When monoclinic NiPd3W (Cm) is calculated with SevenNet-0 (machine-learned potential), the bulk modulus K is 199 GPa.
We ran HSE06 with spin–orbit coupling on tetragonal GeTeTh (I4/mmm) and found that its intrinsic a-axis conductivity per unit relaxation time (σa/τ) at T = 600 K is 210 ×10¹⁸ per Ω m s, its intrinsic a-axis conductivity per unit relaxation time (σa/τ) at T = 900 K is 280 ×10¹⁸ per Ω m s, its undoped conductivity σ along lattice vector c divided by scattering time τ at 300 K is 42 ×10¹⁸ per Ω m s, its undoped conductivity σ along lattice vector c divided by scattering time τ at 600 K is 44 ×10¹⁸ per Ω m s and its undoped conductivity σ along lattice vector c divided by scattering time τ at 900 K is 48 ×10¹⁸ per Ω m s.
We ran r2SCAN on hexagonal CuMgP (P-62m) and found that its CIE 1976 lightness is 74, its CIELAB a* (+ red, − green) is -3, its b* value is -5 and its C*ab is 6.
When triclinic C4H8Li2O8 (P-1) is calculated with r2SCAN+rVV10, the elastic tensor component C45 is 0.2 GPa, the elastic tensor component C46 is -2.1 GPa and the elastic tensor component C56 is 1.9 GPa.
When RuCuGa2 (P4/mmm) is calculated with r2SCAN, the gallium 4p occupation number per atom is 2.2 and the centre of gravity of the occupied Ga 4p states with respect to the Fermi energy is -4.42 eV.
When orthorhombic N4TiW2 (Pnnm) is calculated with r2SCAN, the theoretical density is 10.62 g/cc, the cohesive energy is 6.71 eV per atom and the density of states at the Fermi energy is 0.057 per eV per atom.
We ran PET-OMat-S (machine-learned potential) on MgZnPN3 (Cm) (2 + 2 superlattice) and found that its average volume per atom is 11 Å^3/atom.
When tetragonal F4K2Ni (I4/mmm) (T = 300 K) is calculated with r2SCAN+U, the grain-interior phonon thermal conductivity parallel to a at 100 nm grain size is 2.7 W/m·K, the κL along b in a single 100 nm grain is 2.7 W/m·K and the κL along c in a single 100 nm grain is 1.4 W/m·K.
When YScPt2Ga2 (P-3m1) is calculated with PBEsol with spin–orbit coupling, the Drude plasma frequency is 4.7 eV, the rms electron speed at EF is 0.58 ×10⁶ m/s, the N(EF) for both spins is 0.46 per eV per atom, the total e–ph coupling constant is 0.62, the transport electron-phonon coupling constant is 0.70 and the phonon energy ħω where cumulative λtr(ω) reaches λtr/2 is 7.6 meV.
When a nitrogen atom occupying an oxygen lattice site (NO) in rhombohedral GaInO4Zn (R3m) (crystallographic site 3a located at 0, 0, 0.1) is calculated with DD-RSH-CAM, the zero-phonon line for hole capture in charge state -1 is 3.58 eV, the Franck–Condon relaxation energy on hole trapping by the -1 charge state is 1.11 eV, the mean energy of the phonons coupled to hole capture by a centre of charge -1 is 55 meV, the Huang–Rhys factor (lower bound) for hole capture in the -1 charge state is 20.0, the classical barrier ΔEb for non-radiative hole capture in the -1 charge state is 1.37 eV and the peak emission energy Eem for hole capture at charge -1 (if radiative) is 2.46 eV.
We ran r2SCAN on tetragonal Ta3W2 (I4/mmm) and found that its density of states within about 0.4 eV of the Fermi energy is 0.891 states/eV per atom.
When n-type carriers in triclinic As6Ba2O11 (P1) is calculated with HSE06 with spin–orbit coupling, the thermopower S with 1e+18 carriers/cm³ at 600 K is -731 μV/K, the thermopower S with 1e+19 carriers/cm³ at 600 K is -533 μV/K, the thermopower S with 1e+20 carriers/cm³ at 600 K is -334 μV/K and the thermopower S with 1e+21 carriers/cm³ at 600 K is -130 μV/K.